Within PET-OMAD-S (machine-learned potential), SnPb5S2Te4 (space group Pm) (remark: without LO-TO splitting) is found to have a top zone-centre optical mode of 172 cm^-1.
Within DFT (r2SCAN), orthorhombic perovskite GaYO3 (remark: without LO-TO splitting) is found to have a top zone-centre optical mode of 676 cm^-1.
FeV3 (space group Pm-3n) ((001) biaxial strain, ε = -0.75%) was studied in DFT (r2SCAN) (remark: without LO-TO splitting), where its top zone-centre optical mode equals 374 cm^-1.
CsBaAs (space group P-62m) was studied in SevenNet-0 (machine-learned potential) (remark: without LO-TO splitting), where its top zone-centre optical mode equals 104 cm^-1.
Ti3Si5C8 (space group P3m1) was studied in DFT-PBEsol (remark: without LO-TO splitting), where its top zone-centre optical mode equals 860 cm^-1.
Within DFT (r2SCAN), Ti2GeO6 (space group Pnnm) (remark: without LO-TO splitting) is found to have a top zone-centre optical mode of 830 cm^-1.